r²SCAN predicts that AuYb2 [Pnma] has a net magnetic moment of 0.00 μB per formula unit.
mBEEF gives beta-BiFeO3 [Pnma] (remark: not the ground state) a magnetic moment per formula unit of 5.0 μB.
GGA-PBE predicts that KMnP [P4/nmm] (remark: not the ground state) has a magnetic moment per formula unit of 1.65 μB.
WC predicts that AgNi [Cmmm] has a total magnetic moment of 0.46 μB/formula unit.
r²SCAN gives SZr2 [P6_3/mmc] a magnetic moment of 0.00 μB/formula unit.
HSE gives AgH2LiO2 [C2/m] a net magnetic moment of 0.00 μB per formula unit.
r²SCAN gives Hf2ZrB6 [P6/mmm] a total spin moment of 0.00 μB per formula unit.
r²SCAN predicts that Al4InTi5 [P4/mmm] has a total magnetic moment per formula unit of 0.00 μB.
GGA-PBEsol predicts that Ba9Ni [P1] has a net moment of 0.00 μB/formula unit.
r²SCAN gives GeSi2Tb5 [Cmcm] (remark: 4f moments left out) a net moment of 0.00 μB/formula unit.
r2SCAN+rVV10 gives Cl2Hg3 [C2/m] a magnetic moment per formula unit of 0.00 μB.
r2SCAN+rVV10 gives AgBiI2Se [Cmcm] a magnetic moment of 0.00 μB/formula unit.
r2SCAN+rVV10 predicts that TaNb3Te8 [P-6m2] (remark: the magnetic order is undecided) has a total spin moment per formula unit of 1.6 μB.
GGA-PBE gives AlCo6Cu [P4/mmm] (remark: another spin order may be lower) a magnetic moment of 9.12 μB per formula unit.
LDA+U predicts that CrMn2O6 [Cmce] (remark: another spin order may be lower) has a net magnetic moment of 8.00 μB per formula unit.
GGA-PBEsol predicts that FeNbO3 [R-3c] (remark: another spin order may be lower) has a magnetic moment of 3.02 μB per formula unit.